optB88-vdW gives the (010) surface of IrIn2BiO8 [Cmmm] (6.9 Å film) (remark: not the ground state; doubtful: it includes the strain energy of another functional's geometry) a surface energy of 0.58 J/m2. r2SCAN gives the NiPdSi2(001) surface [P21/m, no. 11] (top layer Si, then Pd) a surface energy of 1.53 J/m2. MS-PBEl gives the Y2TeS(11-20) surface [R3m, no. 160] (7.9 Å thin film) (remark: doubtful: it includes the strain energy of another functional's geometry) a surface energy of 0.90 J/m2. r2SCAN gives the Mg3WO6(110) surface [P21/c, no. 14] a surface energy of 1.29 J/m2. r2SCAN predicts that the CaSnSe2(001) surface [P4/mmm, no. 123] has a surface energy of 0.33 J/m2. r2SCAN+rVV10 predicts that the CsCl-type SrTe(321) surface [Pm-3m, no. 221] has a surface energy of 0.48 J/m2. r2SCAN predicts that the CaNi5Si2(100) surface [I4/mmm, no. 139] (spin-paired calculation) has a surface energy of 1.33 J/m2. r2SCAN predicts that the La2MgO4(100) surface [Cmce, no. 64] has a surface energy of 1.06 J/m2. r2SCAN+rVV10 predicts that the TlHg2Cl5(011) surface [P21/m, no. 11] has a surface energy of 0.19 J/m2. r2SCAN gives the LuMn3B2(21-30) surface [P6/mmm, no. 191] a surface energy of 2.30 J/m2. r2SCAN gives the (001) surface of IrInO4 [P21/c] (10.5 Å film) a surface energy of 1.50 J/m2. PBEsol gives the ZrTaAlC(10-10) surface [P63mc, no. 186] (10.9 Å thin film) a surface energy of 2.84 J/m2. r2SCAN+rVV10 predicts that the (211) surface of CaCdSi [F-43m] (remark: may be polar) has a surface energy of 1.06 J/m2. r2SCAN predicts that the (10-10) surface of CaO [P63/mmc] has a surface energy of 1.15 J/m2. In experiments on CaO (Fm-3m), the mean surface energy is 1.31 J/m² (heat of solution). PET-OMat-S (machine-learned potential) predicts that the Ti2Te3(100) surface [C2/m, no. 12] (18.0 Å thin film) has a surface energy of 0.07 J/m2. r2SCAN gives the AgMnInTe3(103) surface [I-42d, no. 122] a surface energy of 0.39 J/m2.